Computed values

r2SCAN+rVV10 predicts that tetragonal Sc<sub>2</sub>K<sub>2</sub>Sb<sub>2</sub>S (space group I4/mmm) has a L* (CIELAB colour) of 65, a CIE a* of -2, a colour coordinate b* of -8 and a C*<sub>ab</sub> of 8.
DFT (r2SCAN) predicts that orthorhombic Ga<sub>2</sub>InAuBa (space group Imm2) has a L* (CIELAB colour) of 79, a CIE a* of 3, a colour coordinate b* of 3 and a C*<sub>ab</sub> of 4.
DFT (r2SCAN) gives rhombohedral InVTi<sub>6</sub> (space group R-3m) a L* (CIELAB colour) of 76, a CIE a* of 0.00, a colour coordinate b* of 1 and a C*<sub>ab</sub> of 1.
DFT (r2SCAN) predicts that TaRhGa (space group P63/mmc) has a L* (CIELAB colour) of 79, a CIE a* of 1, a colour coordinate b* of -1 and a C*<sub>ab</sub> of 2.
DFT (r2SCAN) gives HfZrCu (space group P4/mmm) a L* (CIELAB colour) of 78, a CIE a* of 3, a colour coordinate b* of -7 and a C*<sub>ab</sub> of 7.
DFT (r2SCAN) predicts that orthorhombic NiScSi<sub>2</sub> (space group Cmcm) has a L* (CIELAB colour) of 76, a CIE a* of -3, a colour coordinate b* of 1 and a C*<sub>ab</sub> of 3.
DFT (r2SCAN) gives Sc4Zn2Ga5 (space group P2/m) a L* (CIELAB colour) of 75, a CIE a* of 1, a colour coordinate b* of -1 and a C*<sub>ab</sub> of 1.
DFT (r2SCAN) gives alpha-Al<sub>11</sub>La<sub>3</sub> a L* (CIELAB colour) of 83, a CIE a* of 1, a colour coordinate b* of -1 and a C*<sub>ab</sub> of 1.